Computed values

1. cubic ZrRu (110) deposited on cubic CsHgF₃ (110): r2SCAN+rVV10 (remark: this method failed a lab check: work of separation) work of interfacial separation 3.25 J/m²
2. tetragonal LaCuOSe (100) deposited on cubic GeTe (100), fit 2: r2SCAN+rVV10 work of interfacial separation 0.666 J/m², shortest film–substrate distance 2.62 Å, interfacial dipole shift -0.324 eV
3. cubic NaCl (100) deposited on cubic PbTiO₃ (100), fit 2: r2SCAN+rVV10 work of interfacial separation 0.386 J/m², shortest film–substrate distance 2.53 Å, interfacial dipole shift -0.0797 eV
4. P63mc MoN(10-10) on P-6m2 WN(10-12): r2SCAN+rVV10 work of interfacial separation 4.71 J/m², shortest film–substrate distance 1.88 Å
5. tetragonal Fe₂B (101) deposited on cubic PbS (110): r2SCAN+rVV10 (remark: this method failed a lab check: work of separation) work of interfacial separation 1.47 J/m²
6. cubic CdSe (110) deposited on cubic BaSnO₃ (100): r2SCAN+rVV10 work of interfacial separation 0.95 J/m², shortest film–substrate distance 2.29 Å, interfacial dipole shift 1.24 eV
7. cubic CdS (110) deposited on tetragonal CdSiAs₂ (101): r2SCAN+rVV10 work of interfacial separation 0.71 J/m², shortest film–substrate distance 2.26 Å, interfacial dipole shift 0.43 eV
8. Na (110) in contact with Al-terminated 312 MAX-structured Ti₃AlC₂ (0001): r2SCAN+rVV10 work of separation (WoS) 0.90 J/m², adhesion work (no more than twice the surface energy of the metal) 0.53 J/m², Young's contact angle 0 °, separation between the metal and substrate slabs 2.71 Å
9. WC-type ZrTe (112̄0) deposited on CaFe2O4-type SrIn₂O₄ (100): r2SCAN+rVV10 (remark: this method failed a lab check: work of separation) work of interfacial separation 2.17 J/m²
10. bcc V (110) deposited on α-W (110): r2SCAN+rVV10 work of interfacial separation 5.97 J/m², shortest film–substrate distance 2.49 Å, work function of V minus that of W 0.00828 eV
11. orthorhombic SrSn (010) deposited on tetragonal Zr₂Ni (110): r2SCAN+rVV10 work of interfacial separation 1.62 J/m², shortest film–substrate distance 3.18 Å, work function of SrSn minus that of Zr₂Ni -1.34 eV
12. cubic CdSe (110) deposited on cubic BAs (110): r2SCAN+rVV10 work of interfacial separation 0.793 J/m², shortest film–substrate distance 2.08 Å, interfacial dipole shift -0.546 eV
13. Cmce KO(111) on P63/mmc MoTe2(0001): r2SCAN+rVV10 work of interfacial separation 0.297 J/m², shortest film–substrate distance 3.50 Å, interfacial dipole shift -2.09 eV
14. orthorhombic LaGaO₃ (100) deposited on α-SrTa₂O₆ (100): r2SCAN+rVV10 work of interfacial separation 2.73 J/m², shortest film–substrate distance 2.02 Å, interfacial dipole shift 0.18 eV
15. cubic TaC (100) deposited on TiSi₂ (010) (Cmcm): r2SCAN+rVV10 work of interfacial separation 2.59 J/m², shortest film–substrate distance 1.94 Å, work function of TaC minus that of TiSi₂ -0.196 eV
16. rhombohedral Al₂O₃ (0001) deposited on hexagonal MoSe₂ (0001): r2SCAN+rVV10 work of interfacial separation 0.410 J/m², shortest film–substrate distance 2.82 Å, interfacial dipole shift 0.420 eV
17. Fm-3m LaP(100) on F-43m GaSb(100): r2SCAN+rVV10 work of interfacial separation 1.00 J/m², shortest film–substrate distance 2.39 Å, interfacial dipole shift -0.97 eV
18. orthorhombic Cu₂SnTe₃ (010) deposited on cubic RbCaF₃ (110), fit 4: r2SCAN+rVV10 (remark: this method failed a lab check: work of separation) work of interfacial separation 0.243 J/m²
19. Pm-3n V3Sb(110) on Pm-3m PbTiO3(110): r2SCAN+rVV10 (remark: this method failed a lab check: work of separation) work of interfacial separation 3.50 J/m²
20. hexagonal SrAs (101̄0) deposited on orthorhombic BaTiO₃ (100): r2SCAN+rVV10 work of interfacial separation 1.55 J/m², shortest film–substrate distance 2.30 Å, interfacial dipole shift -0.947 eV
21. orthorhombic Pd₂B (101) deposited on rhombohedral Sb₂Te₃ (0001): r2SCAN+rVV10 (remark: this method failed a lab check: work of separation) work of interfacial separation 0.953 J/m²
22. Sn (100) in contact with V-terminated 211 MAX-structured V₂AlC (0001): r2SCAN+rVV10 work of separation (WoS) 3.48 J/m², adhesion work (no more than twice the surface energy of the metal) 1.19 J/m², Young's contact angle 0 °, separation between the metal and substrate slabs 2.24 Å
23. cubic ScN (100) deposited on hexagonal ZnO (101̄0): r2SCAN+rVV10 work of interfacial separation 1.39 J/m², shortest film–substrate distance 2.10 Å, interfacial dipole shift -1.10 eV
24. R-3c Al2O3(01-12) on P-3m1 SrZn2P2(0001), fit 2: r2SCAN+rVV10 work of interfacial separation 1.01 J/m², shortest film–substrate distance 2.05 Å, interfacial dipole shift -0.359 eV
25. Os(0001) on NbB(010) (CrB structure): r2SCAN+rVV10 work of separation (WoS) 5.39 J/m², adhesion work (no more than twice the surface energy of the metal) 5.39 J/m², Young's contact angle 61 °, separation between the metal and substrate slabs 2.27 Å
26. trigonal Si₃N₄ (101̄0) deposited on cubic MgAl₂O₄ (110): r2SCAN+rVV10 work of interfacial separation 3.03 J/m², shortest film–substrate distance 1.64 Å, interfacial dipole shift 2.46 eV
27. α-Ta (100) deposited on tetragonal Ir₃Si (001): r2SCAN+rVV10 work of interfacial separation 5.91 J/m², shortest film–substrate distance 2.59 Å, work function of Ta minus that of Ir₃Si -1.44 eV
28. TaN (101̄1) (P6̄2m) deposited on α-Ta (110), fit 2: r2SCAN+rVV10 work of interfacial separation 4.42 J/m², shortest film–substrate distance 1.96 Å, work function of TaN minus that of Ta -0.774 eV
29. F-43m ZnSe(110) on P21/c Ba3As14(010), fit 2: r2SCAN+rVV10 work of interfacial separation 0.535 J/m², shortest film–substrate distance 2.49 Å, interfacial dipole shift 0.482 eV
30. orthorhombic CaTi₂O₄ (001) deposited on tetragonal Cu₂CdSiTe₄ (110): r2SCAN+rVV10 (remark: this method failed a lab check: work of separation) work of interfacial separation 1.22 J/m²
31. hexagonal BN (0001) deposited on cubic PbS (100): r2SCAN+rVV10 work of interfacial separation 0.371 J/m², shortest film–substrate distance 3.45 Å, interfacial dipole shift -0.249 eV
32. cubic TiN (100) deposited on WC-type ZrTe (101̄0): r2SCAN+rVV10 work of interfacial separation 0.696 J/m², shortest film–substrate distance 3.13 Å, work function of TiN minus that of ZrTe -1.75 eV